Compound; Space group; Case; Method; Result
Cu2InAlTe4; I-4; (110) surface, ending in Te over CuAl, from the bulk band edges; r²SCAN+rVV10; surface ionization potential 4.9 eV
NiZrF6; R-3; at 300 K; r²SCAN+U; "median mean free path of heat carriers 10 nm; median speed of heat-carrying phonons 2.5 km s⁻¹; median phonon scattering time for heat-carrying modes 3.8 ps"